Calculated properties

GGA-PBEsol gives Al₄PN₃ (space group R3m) a volume of the unit cell (hexagonal axes, Z = 3) of 296.9 Å³ and a volume per atom of 12.37 Å³. vdW-DF2 gives Mg2Cd3SSe4 (space group R3m) a volume of the unit cell (hexagonal axes) of 885.0 Å³ and a number of atoms in the cell of 30. BEEF-vdW predicts that B2 PdAl has a volume of the unit cell of 29.46 Å³ and a number of formula units Z of 1. DFT-LDA gives Zr2Ni2Sn (space group Cmmm) a volume of the unit cell (Z = 2) of 167.2 Å³ and a volume per atom of 16.72 Å³. GGA-PBEsol gives AgGaCl3Br (space group P1) a volume of the unit cell (Z = 1) of 177.2 Å³. r2SCAN+rVV10 gives K3BS3 (space group P21/c) a volume of the unit cell (28 atoms) of 707.8 Å³. HSE gives Zr₂MnIr₂NiAl₂ (space group P4̄m2) a volume of the unit cell (Z = 1) of 119.4 Å³. DFT-LDA gives SbInO₃ (space group Pnma) a volume of the unit cell of 262.4 Å³ and a number of atoms in the cell of 20. GGA-PBEsol gives CaF₂ (space group Fm3̄m) a volume of the unit cell (12 atoms) of 159.3 Å³. r2SCAN+U gives KV4O10 (space group Cm) a volume of the unit cell of 407.4 Å³ and a number of formula units Z of 2. r2SCAN+D4 gives CuAl₂Se₃Br₂ (space group P3̄m1) a volume of the unit cell of 413.0 Å³, a number of atoms in the cell of 16 and a volume per atom of 25.81 Å³. SevenNet-0 (machine-learned potential) predicts that HfFe₆Ir (space group P4/mmm) (remark: doubtful: it relaxed to a cell whose proportions differ from the given one's by over 8%) has a volume of the unit cell of 104.0 Å³, a number of formula units Z of 1 and a volume per atom of 13.00 Å³. r²SCAN gives Zn₃Mo₂N₄ (space group P3m1) a volume of the unit cell of 198.2 Å³ and a number of atoms in the cell of 18. r²SCAN gives CdC₄O₄ (space group I4/mcm) a volume of the unit cell of 389.5 Å³ and a number of formula units Z of 4. EAM (force field) gives WCo₃ (space group P6̄m2) a volume of the unit cell (4 atoms) of 51.41 Å³. revPBE predicts that B2 ZrCo has a volume of the unit cell (2 atoms) of 33.26 Å³ and a volume per atom of 16.63 Å³. revPBE gives K (space group Im3̄m) a volume of the unit cell of 134.7 Å³ and a number of atoms in the cell of 2. rVV10 predicts that CTe (space group P213) has a volume of the unit cell (Z = 4) of 168.8 Å³ and a volume per atom of 21.10 Å³. GGA-PBE gives Hf₂GeSiO₈ (space group I4̄) a volume of the unit cell of 248.2 Å³ and a number of formula units Z of 2. PBEsol, at 300 K with vibrations, on the crystal relaxed again in that predicts that α-Zr (space group P63/mmc) has a volume of the unit cell (2 atoms) of 45.18 Å³. r2SCAN+rVV10 predicts that Cu₂WSe₄ (space group I4̄2m) has a volume of the unit cell (Z = 2) of 328.7 Å³. r2SCAN+rVV10 predicts that KAsF₆ (space group P1̄) has a volume of the unit cell of 1037 Å³ and a number of atoms in the cell of 64. HSE gives ZnInAlO₄ (space group Cmcm) a volume of the unit cell (28 atoms) of 322.3 Å³. GGA-PBEsol gives LaY₂Sc₃O₉ (space group Cm) a volume of the unit cell (30 atoms) of 380.4 Å³. HSE03 predicts that ScGa₂ (space group P6/mmm) has a volume of the unit cell (3 atoms) of 52.77 Å³. GGA-PBEsol predicts that CaSrZr₂O₆ (space group P4/mmm) has a volume of the unit cell of 139.2 Å³, a number of formula units Z of 1 and a volume per atom of 13.92 Å³. r²SCAN gives WMn₃B₄ (space group Pm) a volume of the unit cell of 72.48 Å³ and a number of formula units Z of 1. r2SCAN+rVV10 gives Tl₂MnCl₄ (space group P2₁/m) a volume of the unit cell (Z = 2) of 399.0 Å³. r2SCAN+D3(BJ) predicts that Hf₂PtSe₃Te₃ (space group Cm) has a volume of the unit cell of 481.2 Å³ and a number of formula units Z of 2. r2SCAN+rVV10 gives RaSrAt₄ (space group P2₁/m) a volume of the unit cell (Z = 2) of 598.9 Å³. r2SCAN+U+rVV10 predicts that Fr₂MoOCl₅ (space group I4mm) has a volume of the unit cell (Z = 2) of 540.7 Å³. r²SCAN predicts that MgSc₂In (space group Pmmm) has a volume of the unit cell of 90.60 Å³, a number of formula units Z of 1 and a volume per atom of 22.65 Å³.